Calculated properties

Crystal & Symmetry & Functional & vib. entropy (50 K) [J/(mol K)] & vib. entropy (100 K) [J/(mol K)] & vib. entropy (200 K) [J/(mol K)] & vib. entropy (298 K) [J/(mol K)] & vib. entropy (600 K) [J/(mol K)] & vib. entropy (1000 K) [J/(mol K)] \\
\hline
strontium yttrium ruthenate (Sr2YRuO6) & P2₁/c & r2SCAN & 16 & 61 & 153 & 227 & 382 & 505 \\